indium gallium zinc oxide (InGaZnO4) (P2/m), Ga–H complex (Ga_Zn–H_i), compositionally ordered alloy
functional: hybrid DFT (HSE06)
remark: shallow levels aren't counted
only stable charge: 2 e

cubic boron monoarsenide, Be–Si complex (Be_B–Si_B)
functional: hybrid DFT (HSE06)
remark: shallow levels aren't counted
only stable charge: 0 e